tetragonal Sr2Pt3ZnSi4 (space group P-4m2, no. 115) | r²SCAN | spectral width of the hyperbolic regime 0.00 eV | mean interband ε″ (800–2500 nm) 30
hexagonal SrAl2As2 (space group P6_3/mmc, no. 194), neutral V_Al defect, supercell of 40 atoms | r²SCAN (remark: doubtful) | total spin moment m_s of the cell 1 μ_B
trigonal ordered Rb0.5K2.5P (space group P3m1, no. 156), under biaxial strain of -1.5% in the (0001) plane | Hartree-Fock | volume per atom 38.8 Å³ per atom
tetragonal La2Pt4InSi3 (space group P-4m2, no. 115), (001)-plane biaxial strain: +2%, cell clamped out of plane | r²SCAN | near-Fermi-level density of states (DOS, window half-width ≈ 0.2 eV) 0.474 states/eV per atom | strain-induced change in total energy 13.91 meV atom⁻¹ | average in-plane stress (σ_xx + σ_yy)/2 (tensile > 0) 5.349 GPa
tetragonal WGe2 (space group I4/mmm, no. 139), Sb_Ge defect, 1 of 18 replaced | HSE06 | near-Fermi-level density of states (DOS, window half-width ≈ 0.4 eV) 0.171 states/eV per atom
orthorhombic FeSi2 | r²SCAN | modulus of rigidity 147 GPa | Young's modulus (Y) 354 GPa; vs expt.: Young's modulus 205 GPa
tetragonal Ca2TaPt4Ge3 (space group P-4m2, no. 115) | r²SCAN | EFG V_zz (Ca) -0.85 ×10²¹ V/m² | η_Q(Ca) 0.42 | modulus of the calcium nuclear quadrupole coupling e²Qq/h 0.837 MHz | highest ν_NQR(Ca) 0.176 MHz | η_Q(Ta) 0.00
orthorhombic Ba6Ag2In (space group Immm, no. 71) | r²SCAN | volume dependence of the magnetic moment, ∂ln m/∂ln V 1.70 | K 15.3 GPa